First-principles data

At the r2SCAN+DMFT at 600 K with a fixed double counting, paramagnetic level, V₂GeC (space group P6₃/mmc, #194) shows a DMFT-calculated electronic gap of the paramagnet of 0.0 eV, a correlation-induced mass enhancement calculated with DMFT of 1.20, a Sommerfeld coefficient γ per formula unit from DMFT of 7.3 mJ/(mol K²), a largest equal-time local moment ⟨m_z²⟩^(1/2) from dynamical mean-field theory (DMFT) of 1.77 Bohr magnetons and a largest long-lived local moment along one axis in paramagnetic DMFT of 0.10 Bohr magnetons. In experiments on it, the band gap is 0 eV (MAX phase, a metal, no gap) and the Sommerfeld coefficient is 19 mJ/(mol K²) (MAX phase, low-temperature heat capacity).

According to r2SCAN meta-GGA, Ru₂La₂Ge₂B (space group C2/m, #12) has an energy above the hull (EAH) of 0.0 meV/atom, a cohesion energy of 5.69 eV per atom, a total density of states (TDOS) at EF of 0.44 per eV per atom, a bare linear specific-heat coefficient γb of 7.28 mJ/(mol K²) and a ρ of 7.50 g/cm^3.